Formula	Symmetry	System	Theory	Remark	Result
Sr2GdWO6	C2/m	-	r2SCAN+U	-	occupation n_5d per Gd atom 1.3; centre of gravity of the occupied Gd 5d states with respect to the top of the valence band -4.61 eV; occupation n_4f per Gd atom 7.1; centre of gravity of the occupied Gd 4f states with respect to the top of the valence band -3.87 eV; occupation n_5d per W atom 3.2; centre of gravity of the occupied W 5d states with respect to the top of the valence band -5.26 eV
orthorhombic sodium perchlorate	-	-	r2SCAN	-	rms displacement of O along the a axis at 298 K 0.174 Å; root-mean-square displacement of oxygen atoms along b at 298 K 0.153 Å; rms thermal displacement of O atoms parallel to c at 298 K 0.176 Å
PtCs<sub>2</sub>H<sub>6</sub>	Fm-3m, No. 225	-	HSE06	-	ion-clamped dielectric constant 2.61; optical index n 1.62; birefringence 0.000; sub-bandgap reflectance 0.056; α<sub>e</sub> 15.1 Å³ per formula unit
CuAu-type GaInAs<sub>2</sub>	-	-	SevenNet-l3i5 (machine-learned potential)	-	bulk modulus B 53 GPa
BaSn0.5Ti0.5O3/PbZr0.75Sn0.25O3 on BaSn0.5Ti0.5O3(001)	-	-	a dielectric-dependent hybrid with spin–orbit coupling	this method failed a lab check: barrier for electrons	CBO (PbZr<sub>0.75</sub>Sn<sub>0.25</sub>O<sub>3</sub> − BaSn<sub>0.5</sub>Ti<sub>0.5</sub>O<sub>3</sub>) -0.371 eV
Ru5Ga6	Immm	-	r2SCAN	-	reflectivity (450 nm) 42 %; reflectivity (550 nm) 53 %; reflectivity (633 nm) 59 %; reflectivity (650 nm) 58 %
Bi<sub>3</sub>Ca<sub>3</sub>As<sub>2</sub>PSe<sub>3</sub>	Cm, No. 8	-	AM05	doubtful: it includes the strain energy of another functional's geometry	E<sub>f</sub> -0.92 eV atom⁻¹
Ag<sub>2</sub>KTe<sub>2</sub>	P2<sub>1</sub>/m, No. 11	-	r2SCAN+rVV10	-	E<sub>f</sub> -0.46 eV atom⁻¹
Sn<sub>3</sub>CaS<sub>4</sub>	Pm, No. 6	-	r2SCAN+rVV10	-	stiffness coefficient c<sub>11</sub> 64.8 GPa; stiffness coefficient c<sub>12</sub> 41.0 GPa; stiffness coefficient c<sub>13</sub> 19.5 GPa; stiffness coefficient c<sub>22</sub> 90.8 GPa; stiffness coefficient c<sub>23</sub> 16.3 GPa; stiffness coefficient c<sub>33</sub> 91.8 GPa
Ga2SnBr6	R3	-	r2SCAN+rVV10	-	E<sub>f</sub> -0.83 eV atom⁻¹
SnBaGeO<sub>5</sub>	C2/c, No. 15	-	r2SCAN	-	m<sub>e</sub>* (DOS) 0.35 m_e; conduction-band effective DOS at room temperature 5.3e+18 cm⁻³; energy separation to the next conduction band 2.46 eV; hole mass 3.2 m_e; hole density-of-states effective mass 6.9 m_e; valence-band effective DOS at room temperature 4.5e+20 cm⁻³
MgCdZn2S4	R3m	-1.5% biaxial strain in the (0001) plane	PET-OMAD-S (machine-learned potential)	-	E<sub>strained</sub> − E<sub>unstrained</sub> 3.448 meV per atom; mean in-plane normal stress in the tension-positive convention -1.769 GPa